r2SCAN meta-GGA gives NaTlCu₁₂Al₁₆Th₂O₄₈ (F23) a volume of the unit cell of 2915 Å³ and a number of atoms in the cell of 320.
r2SCAN meta-GGA predicts that Ti₂WIn (P4/mmm) has a volume of the conventional unit cell of 69.60 Å³, a number of atoms in the cell of 4 and a volume per atom of 17.40 Å³.
AM05 predicts that CoFe (Pm-3m) has a unit cell volume (2 atoms) of 21.78 Å³.
r2SCAN+rVV10 predicts that Na₃YBi₂ (Pmn2₁) has a unit cell volume (12 atoms) of 350.4 Å³.
r2SCAN meta-GGA predicts that La₂MnRuGe₂ (P4/nmm) has a conventional cell volume of 269.2 Å³ and a number of atoms in the cell of 12.
r2SCAN+rVV10 gives elpasolite Cs₂NaTbCl₆ a volume of the unit cell of 1210 Å³ and a number of atoms in the cell of 40.
DFT (PBEsol) predicts that CsCaClBr₂ (Cmcm) has a volume of the conventional unit cell of 668.4 Å³ and a number of formula units Z of 4.
SevenNet-l3i5 (machine-learned potential) gives FeCoNi (P3m1) a unit cell volume of 32.67 Å³ and a number of atoms in the cell of 3.
r2SCAN meta-GGA predicts that TiMo₆Se₆S₂ (R-3) has a unit cell volume (hexagonal axes) of 869.4 Å³ and a number of formula units Z of 3.
r2SCAN+rVV10 predicts that C₈H₁₆Cl₂O₄Pu (P-1) has a volume of the conventional unit cell (62 atoms) of 636.7 Å³ and a volume per atom of 10.27 Å³.
r2SCAN meta-GGA predicts that Mg₆MnAs₂ (P3) (remark: doubtful) has a cell volume V of 371.3 Å³ and a number of formula units Z of 2.
DFT (PBEsol) gives RbCrTe₂O₈ (P-3) a volume of the conventional unit cell of 202.1 Å³ and a number of atoms in the cell of 12.
vdW-DF-cx gives LiAgScAlSe₄ (I-4) a volume of the conventional unit cell (16 atoms) of 405.5 Å³.
DFT-LDA predicts that CuAu-ordered Ga₂PAs has a conventional cell volume of 83.27 Å³, a number of formula units Z of 1 and a volume per atom of 20.82 Å³.
AM05 gives Cs₃PS₄ (I-43m) a conventional cell volume (16 atoms) of 596.0 Å³.
rev-vdW-DF2 gives InSb₃O₆(PO₄)₂ (R-3m) a unit cell volume (hexagonal axes, Z = 3) of 807.0 Å³.